Simulation summary

compound; symmetry; theory; remark; result
CrMoSi2S2; P2/m, No. 10; PBEsol; not the ground state; total magnetic moment 0.94 μB/formula unit
Cr6Ti5MgGe6; Amm2, No. 38; r2SCAN; -; net moment 11.94 μB/formula unit
vanadium disulfide; I-42d, No. 122; TPSS; -; magnetic moment 1.00 μB per formula unit
Mn4NbHf3; Pmmm, No. 47; r2SCAN; -; magnetic moment 6.14 μB per formula unit
V8Hf3CuO24; P-1, No. 2; PBE0; -; total spin moment 0.00 μB per formula unit
PaSmO4; Fd-3m, No. 227; r2SCAN; 4f moments left out; net moment 0.00 μB/formula unit
NiPd2Ta; P4/mmm, No. 123; r2SCAN+SOC; another spin order may be lower; total spin moment 0.72 μB/formula unit
MnBeTe2; I-42d, No. 122; r2SCAN; not the ground state; total magnetic moment per formula unit 5.0 μB
AlGdH6; R-3m, No. 166; r2SCAN; other calculations of this phase find no net moment; magnetic moment per formula unit 7.00 μB
Zn2CdMn3Te6; P312; PBE; not the ground state; magnetic moment per formula unit 13.71 μB
MnScCsCl6; P312, No. 149; PBEsol; -; net magnetic moment 5.00 μB per formula unit
breithauptite (NiSb); P63/mmc; r2SCAN; -; net magnetic moment 0.00 μB/formula unit
TiAg2Cs2Te4; C222, No. 21; r2SCAN+rVV10; -; net magnetic moment 0.00 μB per formula unit
ErLi2RbCl6; P312, No. 149; r2SCAN+rVV10; 4f moments left out; total spin moment 0.00 μB/formula unit
Sn2Ir; Fm-3m, No. 225; r2SCAN; -; magnetic moment 0.00 μB/formula unit
Ta2La3N6; I4/mmm, No. 139; r2SCAN; -; total spin moment 0.00 μB per formula unit
Sn2La3Si; C2/m, No. 12; r2SCAN; -; net magnetic moment 0.00 μB per formula unit
fct iron platinum; -; v2-sregTM; -; magnetic moment per formula unit 3.28 μB
YSbSi2As8Te6; P-1, No. 2; r2SCAN; -; magnetic moment per formula unit 0.00 μB
Tb2Ca2Se5; P-3m1, No. 164; r2SCAN+rVV10; 4f moments left out; magnetic moment 0.00 μB/formula unit
FeAuOSe; Cmme, No. 67; PBE; -; magnetic moment 0.00 μB/formula unit
Pd8Ir; I4/mmm, No. 139; r2SCAN; -; net magnetic moment 4.42 μB per formula unit
NbMnCl6; R-3, No. 148; r2SCAN+U; -; total magnetic moment 0.00 μB/formula unit
RhIr2Te3Cl3; C2/m; r2SCAN+D4; -; magnetic moment 0.00 μB/formula unit
Mo9Se11; P63/m; r2SCAN; -; magnetic moment 0.00 μB per formula unit
Mn2Mo; I4/mmm; r2SCAN+rVV10; "doubtful; another spin order may be lower"; net moment 4.93 μB/formula unit
TiVF6; P21/c; r2SCAN+U; -; net moment 3.00 μB per formula unit
B8 beryllium sulfide; -; HSE06; -; magnetic moment 0.00 μB/formula unit
K3As5O9; P31m, No. 157; r2SCAN; -; net moment 0.00 μB/formula unit
Sc15Sb17S48; P1, No. 1; r2SCAN; -; magnetic moment 0.00 μB per formula unit
CuFePt3Ni3; P-4m2; RPBE; another spin order may be lower; net moment per formula unit 6.06 μB
perovskite praseodymium scandate; -; r2SCAN; 4f moments left out; total spin moment per formula unit 0.00 μB